At the DFT-HSE06 level, cubic LiMgAs in F-43m shows a volume of the unit cell (12 atoms) of 233.6 Å³.